Computed values

- Mg2Si2As3P (C2, no. 5): r2SCAN, quasi-harmonic to first order αV/3 at room temperature (r2SCAN) 4.7 10⁻⁶/K, mean αL (r²SCAN, 300–1000 K) 5.6 10⁻⁶/K, average Grüneisen parameter at room temperature (r2SCAN) 0.59, r2SCAN thermal pressure coefficient at room temperature 0.94 MPa/K, r2SCAN a-axis CTE at room temperature -1.2 10⁻⁶/K, r2SCAN b-axis CTE at room temperature 9.1 10⁻⁶/K
- W2LaGe2C (P4/mmm, no. 123): r2SCAN average interband contribution to Im(ε) in the 800–2500 nm range 23
- cubic yttrium oxide fluoride (F-43m, no. 216): r2SCAN ρ 5.28 g cm⁻³, energy relative to competing phases 47 meV/atom, E_coh per atom 6.78 eV atom⁻¹; vs lab value: YOF (rhombohedral, R-3m): density 5.23 g/cm³ (powder, X-ray density, X-ray diffraction)
- RuSnMnO6 (P4_2nm, no. 102): PBEsol+U frequency of the strongest IR mode 523 cm-1, band strength A of the most intense IR absorption 2877 km/mol, total IR intensity 9814 km/mol, maximum polar-mode LO frequency ωLO 731 cm-1
- wurtzite ZnO (P63mc), F on O's site next to a vacancy of O: r2SCAN metastable (+2/+3) charge transition level above the VBM 0.59 eV, metastable (+1/+2) charge transition level above the VBM -0.09 eV
- BiInRb2Cl6 (R3, no. 146): PBEsol C13 14.15 GPa, C33 15.49 GPa, C44 8.05 GPa, VRH Poisson's ratio 0.362, polycrystalline longitudinal sound velocity 2.603 km s⁻¹, isotropic aggregate VS 1.210 km s⁻¹
- TaPd2Au (I4/mmm), on the lattice of TaPd2Cu: LDA density of states N(E) averaged over approximately EF ± 0.2 eV 0.539 states/eV per atom, average electron speed at the Fermi level 3.851 10⁵ m/s
- Bi2SrBa2 (P4/mbm, no. 127): r2SCAN+rVV10 number of 5p electrons per barium atom in filled states 6.0, centroid of the occupied Ba 5p PDOS (EF = 0) -13.75 eV, number of 6s electrons per bismuth atom in filled states 1.9, centroid of the occupied Bi 6s PDOS (EF = 0) -9.82 eV, number of 6p electrons per bismuth atom in filled states 4.8, centroid of the occupied Bi 6p PDOS (EF = 0) -1.30 eV
- ZnAu3Cu4 (Immm, no. 71): r2SCAN density of electronic states at εF 0.28 per eV per atom
- Sc3Te2Se2 (C2/m, no. 12): r2SCAN+rVV10 reflectivity at 450 nm 33 %, reflectivity at 550 nm 30 %, reflectivity at 633 nm 28 %, reflectivity at 650 nm 28 %
- molybdenum monocarbide (Cmcm, no. 63): vdW-DF2 lowest optical phonon frequency at Γ (imaginary shown as negative) 113.9 cm-1
- RhAlTi2 (P4/mmm, no. 123): HSE12 calculated VBM–CBM gap 0.00 eV
- BaSb2As2O11 (R-3m): LDA E_form -1.80 eV atom⁻¹
- Na5PuS5 (C2/m): r2SCAN density of states effective mass for electrons 26 m_0, Nc at room temperature 3.3e+21 per cm³, E(next same-spin CB) − E(lowest CB) 0.02 eV, mh* 5.7 m_0, effective hole mass for density of states calculations 10 m_0, effective density of states in the valence band at room temperature 8.4e+20 per cm³
- Mn5Si3-type Zr5Si3 (P63/mcm), (10-12) surface: r2SCAN γ_surf 1.88 J/m²
- InSb4Te7 (P-3m1, no. 164): r2SCAN+rVV10 real part of the dielectric function at 633 nm 3.7, imaginary part of the relative permittivity at 633 nm 44
- CuAgF6 (P312, no. 149): r2SCAN B/G 2.00, longitudinal wave speed cL 5.00 km s⁻¹, vt 2.74 km s⁻¹, Debye sound velocity vD 3.06 km s⁻¹, Debye temperature 399 K, κ_min 1.1 W/mK
- cation-ordered rock-salt trilithium niobate, oxygen vacancy (V_O), 24g (0.12, 0.12, 0.64): HSE06 (remark: further charges may be stable) full width at half maximum of the emission band at room temperature for hole capture at charge +1 0.74 eV
- RhCr2Te6 (P-31m, no. 162): r2SCAN+rVV10 avg. Bader vol. (Cr) 12.0 Å3, avg. Bader vol. (Rh) 17.5 Å3, avg. Bader vol. (Te) 31.3 Å3
- tetragonal BiOCl (P4/nmm), S on Cl's site, in the growth that favours it most: r2SCAN+rVV10 with HSE06 band edges (remark: further charges may be stable) formation energy at the VBM for charge state 0 1.46 eV, formation energy at the VBM for charge state -1 2.76 eV
- ScHSSe (Cmc21), +1% biaxial strain in the (010) plane: LDA conduction-band effective mass 1.01 m_0
- Al2GaAgCa (I4mm, no. 107): r2SCAN atomic volume 19.9 Å³/atom
- FeDy6Te2 (P-62m, no. 189): r2SCAN+rVV10 density of electronic states at εF 0.72 per eV per atom
- CrLi5Cl8 (Cmmm, no. 65): r2SCAN+U shifted to the HSE06 gap refractive index along the a axis at 589 nm 1.79, refractive index for 589 nm light polarised parallel to the b-axis 1.79, refractive index along the c axis at 589 nm 1.80